Task: estimate the r2SCAN+D4, harmonic result for ScOBr [Pmmn].
Answer: lowest zone-centre optical mode frequency calculated with r2SCAN (negative if imaginary) 46 cm-1, frequency of the top phonon branch at Γ at the r2SCAN level, ignoring LO-TO splitting 581 cm-1, min. cell-doubling phonon freq. (r2SCAN, imaginary as negative) 20 cm-1, largest imaginary phonon frequency (r2SCAN, given as negative, 0 if none) 0 cm-1, highest phonon frequency calculated with r2SCAN 654 cm-1 and average phonon frequency ⟨ω⟩ calculated with r2SCAN 275 cm-1

Q: What does r2SCAN, harmonic give for Sc2Ta3Ge4 [Pnma]?
A: The lowest zone-centre optical mode frequency calculated with r2SCAN (negative if imaginary) is 59 cm-1, the frequency of the top phonon branch at Γ at the r2SCAN level, ignoring LO-TO splitting is 288 cm-1, the min. cell-doubling phonon freq. (r2SCAN, imaginary as negative) is 35 cm-1, the largest imaginary phonon frequency (r2SCAN, given as negative, 0 if none) is 0 cm-1, the highest phonon frequency calculated with r2SCAN is 288 cm-1 and the average phonon frequency ⟨ω⟩ calculated with r2SCAN is 181 cm-1.

Q: What does r2SCAN, harmonic give for orthorhombic WTi3N6 [Cmc2_1, No. 36]?
A: The lowest zone-centre optical mode frequency calculated with r2SCAN (negative if imaginary) is 51 cm-1, the frequency of the top phonon branch at Γ at the r2SCAN level, ignoring LO-TO splitting is 967 cm-1, the min. cell-doubling phonon freq. (r2SCAN, imaginary as negative) is 38 cm-1, the largest imaginary phonon frequency (r2SCAN, given as negative, 0 if none) is 0 cm-1, the highest phonon frequency calculated with r2SCAN is 985 cm-1 and the average phonon frequency ⟨ω⟩ calculated with r2SCAN is 420 cm-1.